Computed values

formula, symmetry, theory, remark, result, experiment
yttrium oxyorthogermanate (Y2GeO5), "P2_1/c, #14", r²SCAN, -, entropy of lattice vibrations at 50 K 8.0 J/(mol K); entropy of lattice vibrations at 100 K 36.0 J/(mol K); entropy of lattice vibrations at 200 K 100.0 J/(mol K); entropy of lattice vibrations at 298 K 155.2 J/(mol K); entropy of lattice vibrations at 600 K 275.2 J/(mol K); entropy of lattice vibrations at 1000 K 372.0 J/(mol K), -
CLu3Tl, "Pm-3m, #221", PBEsol, -, lowest optical phonon frequency at Γ (imaginary shown as negative) 78.11 cm^-1; directionally averaged linear coefficient of thermal expansion (CTE) at 300 K 8.537 10⁻⁶/K; mean Gruneisen parameter ⟨γ⟩ (300 K) 1.316; constant-pressure heat capacity at 300 K 116.00 J/(mol K); absolute entropy at 298.15 K 194.40 J/(mol K), -
Ca4ZrNb3N8, R-3m, r²SCAN, -, E_hull 22 meV atom⁻¹; cohesive energy 5.95 eV/atom; total density of states (TDOS) at E_F 0.31 per eV per atom; band value of the electronic specific heat coefficient 11.5 mJ/(mol K²); ρ 5.39 g/cm^3, -
Ni2PdPtTe6, "R3, #146", r²SCAN, -, E_hull 84 meV atom⁻¹; cohesive energy 3.50 eV/atom; total density of states (TDOS) at E_F 0.43 per eV per atom; band value of the electronic specific heat coefficient 10.1 mJ/(mol K²); ρ 8.44 g/cm^3; ΔH_f (incl. SOC) -0.222 eV/atom, -
Na2S2O8, P-1, r²SCAN, -, constant-volume heat capacity at 50 K 48 J/(mol K); constant-volume heat capacity at 100 K 102 J/(mol K); constant-volume heat capacity at 200 K 163 J/(mol K); constant-volume heat capacity at 298 K 200 J/(mol K); constant-volume heat capacity at 600 K 258 J/(mol K); constant-volume heat capacity at 1000 K 282 J/(mol K), -
MnGa2Se2S2, P1, r²SCAN, -, entropy of lattice vibrations at 50 K 27.3 J/(mol K); entropy of lattice vibrations at 100 K 78.4 J/(mol K); entropy of lattice vibrations at 200 K 165.2 J/(mol K); entropy of lattice vibrations at 298 K 226.8 J/(mol K); entropy of lattice vibrations at 600 K 343.7 J/(mol K); entropy of lattice vibrations at 1000 K 431.9 J/(mol K), -
xenotime-type lutetium arsenate (LuAsO4), -, PET-OMAD-S (machine-learned potential), -, directionally averaged linear coefficient of thermal expansion (CTE) at 300 K -0.568 10⁻⁶/K; mean Gruneisen parameter ⟨γ⟩ (300 K) -0.081; constant-pressure heat capacity at 300 K 114.84 J/(mol K); absolute entropy at 298.15 K 133.26 J/(mol K), -
LaNbOP, "P4/nmm, #129", PBEsol+DMFT, -, Sommerfeld coefficient 6.544 mJ/(mol K²), -
Hf3MgMo, "P3, #143", "PET-MAD, harmonic, on a structure that the potential relaxed and DFT didn't", -, "MLIP ratio of the top to the bottom of the first phonon gap (1 if gapless) 1; ZPE (MLIP) 24.3 meV atom⁻¹; S_vib (298 K, MLIP) 194.5 J/(mol K)", -
Ba3In2Ga2Ge4, P-3m1, r²SCAN, -, E_hull 39 meV atom⁻¹; cohesive energy 3.46 eV/atom; total density of states (TDOS) at E_F 0.31 per eV per atom; band value of the electronic specific heat coefficient 8.1 mJ/(mol K²); ρ 5.73 g/cm^3, -
IrRh2Ti3, "P4/mmm, #123", r²SCAN, -, E_hull 24 meV atom⁻¹; cohesive energy 6.19 eV/atom; total density of states (TDOS) at E_F 0.72 per eV per atom; band value of the electronic specific heat coefficient 10.20 mJ/(mol K²); ρ 10.14 g/cm^3; ΔH_f (incl. SOC) -0.841 eV/atom, -
amorphous Fe42Co31Mo15Ta12, -, r²SCAN, a learned potential made the glass; some cells are partly ordered, vibrational entropy at 300 K 3.82 k_B per atom; zero-point energy per atom 33.9 meV atom⁻¹, -
Ba6RhAu2S, R3, r²SCAN, -, E_hull 88 meV atom⁻¹; cohesive energy 3.55 eV/atom; total density of states (TDOS) at E_F 0.73 per eV per atom; band value of the electronic specific heat coefficient 17.1 mJ/(mol K²); ρ 5.45 g/cm^3; ΔH_f (incl. SOC) -0.802 eV/atom, -
ordered Ta0.5Nb0.5Pt7, "P4/mmm, #123", r²SCAN, -, E_hull 40 meV atom⁻¹; cohesive energy 6.29 eV/atom; total density of states (TDOS) at E_F 0.78 per eV per atom; band value of the electronic specific heat coefficient 14.80 mJ/(mol K²); ρ 20.16 g/cm^3; ΔH_f (incl. SOC) -0.402 eV/atom, -
PtRhScSn, "I-4m2, #119", PBEsol+DMFT, -, Sommerfeld coefficient 2.852 mJ/(mol K²), -
wurtzite zinc sulfide (ZnS), -, r²SCAN, -, constant-volume heat capacity at 50 K 11.6 J/(mol K); constant-volume heat capacity at 100 K 25.4 J/(mol K); constant-volume heat capacity at 200 K 40.2 J/(mol K); constant-volume heat capacity at 298 K 45.0 J/(mol K); constant-volume heat capacity at 600 K 48.6 J/(mol K); constant-volume heat capacity at 1000 K 49.4 J/(mol K), ZnS (phase not stated): heat capacity = 11 cal/(mol K)